Task: estimate the r²SCAN result for Co2Ni4Cu (space group R-3m).
Answer: E_hull 31 meV atom⁻¹, cohesive energy Ec 4.55 eV atom⁻¹, N(EF) 0.91 per eV per atom, band value of the electronic specific heat coefficient 14.91 mJ/(mol K²) and volumetric mass density 9.23 g/cm^3